Compound; Symmetry; System; Functional; Remark; Result
Sb5Te4; P-3m1; -; r2SCAN+D4, for the best-conducting or the mean polarisation; above a zero of ε1 at 0.49 eV that is too damped to count; energy ħω_pl of the lowest plasma resonance (highest-conductivity or mean polarisation) 16.08 eV
SnAsSe3; P63mc; -; r2SCAN+rVV10; -; K0 41 GPa
CsKCdF4; I4mm; -; r2SCAN meta-GGA; -; "Cs-site Vzz -5.19 ×10²¹ V/m²; EFG asymmetry parameter η at the Cs site 0.00; size of the Cs NMR quadrupolar coupling CQ 0.431 MHz; Cs NQR frequency ν_NQR (highest line) 0.092 MHz; K-site Vzz -0.41 ×10²¹ V/m²; EFG asymmetry parameter η at the K site 0.00"
PdGeSe3; C2/m; -; r2SCAN+rVV10 shifted to the HSE06 gap; -; "static refractive index n(0) 3.04; electronic dielectric constant 9.23; n(589 nm) 3.75; long-wavelength Δn 0.482; 589 nm birefringence 0.858; energy at which direct absorption first reaches 1 per micrometre 1.86 eV"
Ni3Zn2P; R-3m; -; r2SCAN meta-GGA; -; "interband contribution to ε2 at 3 eV 12; interband contribution to ε2 at 5 eV 9.7"
Rb2CuAuI6; I4/mmm; -; DFT (PBEsol); -; calculated energy gap 0.5 eV
VMoNi14; P4/mmm; -; r2SCAN meta-GGA; -; net magnetic moment μ 0.0 μ_B/atom
Hf3O3N2; Cmcm; N vacancy; HSE06 hybrid DFT; further charges may be stable; "(-1/0) acceptor level above the valence band 4.08 eV; (-1/0) acceptor level below the conduction band 0.50 eV; (-2/-1) double acceptor level above the valence band 4.37 eV; (-2/-1) double acceptor level below the conduction band 0.21 eV"
K3BAs2; C2/c; at 300 K; r2SCAN+rVV10; -; "lattice thermal conductivity along the a axis 0.87 W m⁻¹ K⁻¹; lattice thermal conductivity along the b axis 0.63 W m⁻¹ K⁻¹; lattice thermal conductivity κl in the c direction 0.93 W m⁻¹ K⁻¹"
Pm-3m CuAu3(110) on Pbam Bi2Al4O9(010); -; -; r2SCAN+rVV10 with HSE06 band edges; this method failed a lab check: a barrier's change between two metals on one substrate; "Schottky barrier height for electrons 0.95 eV; Schottky barrier height for holes 2.91 eV"
ordered PtGe0.5Sn0.5; Pmmn; (001) surface, 13.7 Å film; HSE06 hybrid DFT; -; calculated energy gap 0.0 eV
PbMgFe2O6; R3; -; r2SCAN+U; -; net magnetic moment μ 0.0 μ_B/atom